TaRh3Al2 (No. 123) | r²SCAN | V_zz(Ta): -3.41 ×10²¹ V/m² | (V_xx − V_yy)/V_zz at the Ta site: 0.00 | abs(C_Q) for Ta: 262 MHz | highest zero-field quadrupole resonance frequency of the Ta nuclei: 56.1 MHz | V_zz(Al): -0.13 ×10²¹ V/m² | (V_xx − V_yy)/V_zz at the Al site: 0.00
BiTeCl (No. 186) | r2SCAN+rVV10 | V_zz(Bi): -0.36 ×10²¹ V/m² | (V_xx − V_yy)/V_zz at the Bi site: 0.00 | abs(C_Q) for Bi: 3.67 MHz | highest zero-field quadrupole resonance frequency of the Bi nuclei: 0.611 MHz | V_zz(Te): -6.22 ×10²¹ V/m² | (V_xx − V_yy)/V_zz at the Te site: 0.00